DFT results

HSE06 hybrid DFT predicts that TlLaSe2 (space group #166) has a cell volume (hexagonal axes, 36 atoms) of 1180 Å³.